Formula, Symmetry, Theory, Remark, Unit cell volume (Z = 1) [Å³]
orthorhombic AlB3N4, #25, GFN1-xTB (tight binding), doubtful: it relaxed to a cell whose proportions differ from the given one's by over 8%, 91.77